DFT results

## SrPaNbO₆ in P3̄1c
DFT (r2SCAN) results
size of the O NMR quadrupolar coupling CQ: 0.544 MHz
highest ν_NQR(O): 0.149 MHz

## BaBi₂O₄ in C2/m, Sn_Bi, site 4i at 0.43 0 0.74, in the growth that favours it most
r2SCAN+rVV10 with HSE06 band edges results
defect formation energy at the valence band maximum (q = +1): -0.39 eV
defect formation energy at the valence band maximum (q = 0): 2.12 eV
defect formation energy at the valence band maximum (q = -1): 3.99 eV

## CsTiI₃ in C2/c
r2SCAN+U+rVV10 results
Cs RMS displacement per axis at 298 K: 0.207 Å
Ti RMS displacement per axis at 298 K: 0.148 Å
I RMS displacement per axis at 298 K: 0.169 Å

## amorphous gallium-oxygen (40 at.% Ga and 60 at.% O), Nᵢ
hybrid DFT (HSE06) results
remark: this method failed its lab check; a learned potential made the glass
CTL standard deviation across sites, (0/-3), relative to E_VBM: 0.18 eV
CTL standard deviation across sites, (+1/-3), relative to E_VBM: 0.11 eV

## C₁₀H₅FO₃ in P1̄
r2SCAN+rVV10 shifted to the HSE06 gap results
n (λ = 589 nm, E at 45° to b): 1.56
n (λ = 589 nm, E at 49° to b): 2.01
589 nm refractive index along an indicatrix axis inclined at 48° to a: 2.48

## Ba2LaBiO6 in P21/c
DFT (r2SCAN) results
b-axis hole effective mass: 3.8 mₑ
hole eff. mass (6° from a): 4.3 mₑ
effective mass of holes at 6° to the ab-plane normal: 9.2 mₑ

## UTcC₂ in Pnma
DFT (r2SCAN) results
maximum local magnetic moment: 0.92 μB
volume magnetization μ0M: 0.26 T
absolute value of the spin polarization at EF: 62 %
min(E_non-FM) − EFM: 10 meV per magnetic atom

## CaInPuCl6 in P-31c
r2SCAN+rVV10 shifted to the HSE06 gap results
direct absorption edge (α = 1 μm⁻¹): 3.46 eV
calculated absorption edge offset above Eg: 0.27 eV
direct absorption edge (α = 10 μm⁻¹): 5.66 eV
direct contribution to the absorption coefficient at 589 nm: 0.00 per μm
theoretical maximum power conversion efficiency of a 0.5 μm thick solar cell from direct absorption: 0.7 %